r2SCAN+rVV10 predicts that CoTeI [Pmmn] (+2.4% uniaxial strain along [100], other dimensions held) has a nearest-neighbor distance averaged over all atoms of 2.570 Å, a min. I–1NN distance of 2.612 Å and a longest I–neighbour distance in the first coordination sphere of 2.612 Å.
r2SCAN meta-GGA predicts that CdO2 [Pa-3] (on the lattice of MgO2) has a nearest-neighbor distance averaged over all atoms of 1.640 Å and a mean Cd-site bond distance (CN = 6) of 2.086 Å.
r2SCAN meta-GGA gives Mg2CdZn2O5 [R-3m] (+1.5% uniaxial strain along [1-100], other dimensions held) a nearest-neighbor distance averaged over all atoms of 2.150 Å, a min. O–1NN distance of 2.115 Å and a longest O–neighbour distance in the first coordination sphere of 2.340 Å.
r2SCAN meta-GGA predicts that a (110)-oriented surface of TiRuRhZn [P4mm] (6.5 Å film) has a nearest-neighbor distance averaged over all atoms of 2.547 Å, a height difference between the highest and lowest nuclei in the film of 4.608 Å and a shortest interatomic distance d_min of 2.520 Å.